We ran r2SCAN+rVV10 on Ca1 Cl5 In1 Tl2 (Cmc2_1) and found that its hull distance is 84 meV/atom, its cohesive energy per atom is 3.43 eV atom⁻¹, its density is 4.19 g/cm^3 and its ΔH_f (incl. SOC) is -1.596 eV atom⁻¹. When Ce1 Na1 O5 P1 (C2/c) is calculated with r2SCAN meta-GGA, the hull distance is 43 meV/atom, the cohesive energy per atom is 5.71 eV atom⁻¹ and the density is 3.93 g/cm^3. When As1 Co1 O6 V1 (P-31c) is calculated with r2SCAN+U, the hull distance is 72 meV/atom and the density is 5.17 g/cm^3. When K2LiIn3I6 (C2/m) is calculated with r2SCAN+rVV10, the hull distance is 57 meV/atom, the cohesive energy per atom is 2.67 eV atom⁻¹, the density is 4.20 g/cm^3 and the ΔH_f (incl. SOC) is -0.981 eV atom⁻¹. When Bi1 I6 Li2 Rb1 (R-3) is calculated with r2SCAN+rVV10, the hull distance is 29 meV/atom, the cohesive energy per atom is 2.61 eV atom⁻¹, the density is 4.22 g/cm^3 and the ΔH_f (incl. SOC) is -1.036 eV atom⁻¹. We ran r2SCAN+rVV10 on F3 O2 Tc1 (P-1) and found that its hull distance is 12 meV/atom, its cohesive energy per atom is 4.42 eV atom⁻¹ and its density is 3.72 g/cm^3. We ran r2SCAN+U on Ag2 Cu1 F7 Fe1 (C2/c) and found that its hull distance is 7 meV/atom and its density is 5.30 g/cm^3. When Br3 Nd1 Sm1 (C2/m) is calculated with r2SCAN+rVV10 (remark: 4f levels left out), the hull distance is 0.0 meV/atom and the density is 5.66 g/cm^3. We ran r2SCAN+rVV10 on Br1 Se1 V1 (C2/m) and found that its hull distance is 0.0 meV/atom, its cohesive energy per atom is 4.13 eV atom⁻¹ and its density is 4.98 g/cm^3. We ran r2SCAN meta-GGA on Na1 S2 (I-42d) and found that its hull distance is 0.0 meV/atom, its cohesive energy per atom is 3.04 eV atom⁻¹ and its density is 2.13 g/cm^3. In the lab, Na1 S2 (I-42d) shows a density of 2.08 g/cm³. We ran r2SCAN+rVV10 on Cl7 K3 Pa1 (Cm) and found that its hull distance is 28 meV/atom, its cohesive energy per atom is 4.01 eV atom⁻¹, its density is 2.92 g/cm^3 and its ΔH_f (incl. SOC) is -2.302 eV atom⁻¹. When In1 O8 Rb1 S2 (C2/m) is calculated with r2SCAN meta-GGA, the hull distance is 0.0 meV/atom, the cohesive energy per atom is 4.41 eV atom⁻¹ and the density is 3.53 g/cm^3. We ran r2SCAN meta-GGA on B1 Cu2 In1 Se4 (I-4) and found that its hull distance is 51 meV/atom, its cohesive energy per atom is 3.66 eV atom⁻¹ and its density is 5.73 g/cm^3. We ran r2SCAN meta-GGA on As2 Gd1 K2 O8 Rb1 (P-3m1) and found that its hull distance is 6 meV/atom, its cohesive energy per atom is 4.69 eV atom⁻¹ and its density is 4.29 g/cm^3. We ran r2SCAN+rVV10 on At2 Ba2 Hg1 O2 (C2/m) and found that its hull distance is 0.0 meV/atom, its density is 7.37 g/cm^3 and its ΔH_f (incl. SOC) is -1.884 eV atom⁻¹. We ran r2SCAN+rVV10 on monoclinic GaTe (C2/m) and found that its hull distance is 0.0 meV/atom, its cohesive energy per atom is 3.18 eV atom⁻¹, its density is 5.38 g/cm^3 and its ΔH_f (incl. SOC) is -0.409 eV atom⁻¹. Measurements on GaTe (C2/m) find a density of 5.44 g/cm³ (monoclinic) and a formation enthalpy of -78.8 kJ/mol (298 K, calorimetry). We ran r2SCAN+rVV10 on H4 I1 Na1 (Immm) and found that its hull distance is 47 meV/atom, its cohesive energy per atom is 2.43 eV atom⁻¹, its density is 2.07 g/cm^3 and its ΔH_f (incl. SOC) is -0.442 eV atom⁻¹. When YbCmO4 (R-3m) is calculated with r2SCAN meta-GGA (remark: Two compounds that might be among its lowest competing phases, YbCmO3 (structure by analogy, space group C2, with 40 atoms in its primitive cell) and Yb6Cm3O17 (structure by analogy, space group C2, with 26 atoms in its primitive cell), went uncalculated, so the energy above the hull may be too low), the hull distance is 64 meV/atom. When Bi1 Co1 Ir1 O6 (P4_2nm) is calculated with r2SCAN+U, the hull distance is 23 meV/atom, the density is 8.72 g/cm^3 and the ΔH_f (incl. SOC) is -1.040 eV atom⁻¹. When AgVO3 (Cmcm) is calculated with r2SCAN meta-GGA, the hull distance is 61 meV/atom, the cohesive energy per atom is 5.01 eV atom⁻¹ and the density is 4.14 g/cm^3. Measurements on AgVO3 (orthorhombic) find a density of 5200 kg/m³. When Ag2 In1 O4 Sc1 (P-3m1) is calculated with r2SCAN meta-GGA, the hull distance is 3 meV/atom, the cohesive energy per atom is 4.81 eV atom⁻¹ and the density is 6.40 g/cm^3. When paramontroseite VO2 is calculated with r2SCAN+U, the hull distance is 55 meV/atom and the density is 4.27 g/cm^3. In the lab, it shows a density of 4 g/cm³ (paramontroseite, orthorhombic). When Mn2 O13 P4 (C222_1) is calculated with r2SCAN+U, the hull distance is 40 meV/atom and the density is 3.27 g/cm^3. We ran r2SCAN+rVV10 on Br2 S2 Th1 (P-1) and found that its hull distance is 37 meV/atom, its cohesive energy per atom is 4.76 eV atom⁻¹, its density is 4.89 g/cm^3 and its ΔH_f (incl. SOC) is -1.662 eV atom⁻¹. We ran r2SCAN+rVV10 on In2NpCl8 (C2/m) and found that its hull distance is 155 meV/atom, its cohesive energy per atom is 3.54 eV atom⁻¹ and its density is 3.81 g/cm^3. We ran r2SCAN+rVV10 on K1 P5 (Pmc2_1) and found that its hull distance is 0.0 meV/atom, its cohesive energy per atom is 3.41 eV atom⁻¹ and its density is 2.24 g/cm^3. We ran r2SCAN meta-GGA on B1 F1 O3 Pb2 (P6_3/m) and found that its hull distance is 0.0 meV/atom, its cohesive energy per atom is 5.09 eV atom⁻¹, its density is 7.26 g/cm^3 and its ΔH_f (incl. SOC) is -1.968 eV atom⁻¹. We ran r2SCAN+rVV10 on C15H12BF4N3O (P-1) and found that its hull distance is 229 meV/atom, its cohesive energy per atom is 5.24 eV atom⁻¹ and its density is 1.71 g/cm^3. When Mn2 O6 V1 (P4_2/mnm) is calculated with r2SCAN+U, the hull distance is 16 meV/atom and the density is 4.99 g/cm^3. We ran r2SCAN+rVV10 on Ge1 Sr2 Te4 (Ama2) and found that its hull distance is 34 meV/atom, its cohesive energy per atom is 3.72 eV atom⁻¹, its density is 5.09 g/cm^3 and its ΔH_f (incl. SOC) is -1.146 eV atom⁻¹. When Cu1 O3 Ta1 (Pnma) is calculated with r2SCAN meta-GGA, the hull distance is 102 meV/atom, the cohesive energy per atom is 6.29 eV atom⁻¹, the density is 8.66 g/cm^3 and the ΔH_f (incl. SOC) is -2.212 eV atom⁻¹. When Ac1 Bi2 O6 Rb3 (P-3m1) is calculated with r2SCAN meta-GGA, the hull distance is 0.0 meV/atom, the cohesive energy per atom is 4.23 eV atom⁻¹, the density is 6.03 g/cm^3 and the ΔH_f (incl. SOC) is -1.894 eV atom⁻¹.